RhIrSi2 [P21/m]
functional: r2SCAN meta-GGA
unit cell volume: 111.0 Å³
number of atoms in the cell: 8

tetragonal HgZnTe₂ [P4̄m2]
functional: DFT (PBE)
unit cell volume (4 atoms): 133.4 Å³

monoclinic Sc₃₃As₈S₃₂ [C2/m]
functional: r2SCAN+rVV10
unit cell volume: 2913 Å³
number of atoms in the cell: 146

rock-salt TiC [Fm-3m]
functional: PET-OMat-S (machine-learned potential)
unit cell volume: 81.60 Å³
number of atoms in the cell: 8

tetragonal CuAl₂ [I4₁/amd]
functional: r2SCAN meta-GGA
unit cell volume (12 atoms): 177.3 Å³

hexagonal GaY₂₇B₅₃ [P6̄m2]
functional: r2SCAN meta-GGA
unit cell volume: 996.3 Å³
number of atoms in the cell: 81

tetragonal Ti₃Si₂ [P4/mbm]
functional: PET-OMat-S (machine-learned potential)
unit cell volume (10 atoms): 153.1 Å³

monoclinic NbLaBa₂O₆ [C2/m]
functional: SevenNet-0 (machine-learned potential)
unit cell volume (20 atoms): 333.7 Å³

trigonal Y₂H₂FBr₃ [P3m1]
functional: rev-vdW-DF2
unit cell volume: 153.8 Å³
number of formula units Z: 1

GeSn3O8 [Cmmm]
functional: MACE-MPA-0 (machine-learned potential)
unit cell volume: 283.5 Å³
number of formula units Z: 2
volume per atom: 11.81 Å³

tetragonal PtPd₂Fe [P4/mmm]
functional: DFT (PBEsol)
unit cell volume: 56.42 Å³
number of formula units Z: 1
volume per atom: 14.10 Å³

AgNbO3 [R-3]
functional: DFT (PBE)
unit cell volume (hexagonal axes): 417.6 Å³
number of formula units Z: 6
volume per atom: 13.92 Å³